{"compound": "amorphous Ba40Al35Hf25 oxide", "method": "r²SCAN+rVV10", "remark": "a learned potential made the glass", "c_v (harmonic, 500 K) [J/g·K]": 0.409, "c_v (harmonic, 600 K) [J/g·K]": 0.422}
{"compound": "Nb2W5C7", "space_group": "P-6m2", "system": "B substituting for C (site 2 of 4), 14.3% B", "method": "DFT (LDA)", "electronic DOS in a window of about ±0.4 eV centered on the Fermi energy [states/eV per atom]": 0.422}